formula & space group & functional & cell volume V (16 atoms) [Å³] & volume per atom [Å³] \\
\hline
CSi$_7$ & Cm & PBEsol & 274.8 & 17.18 \\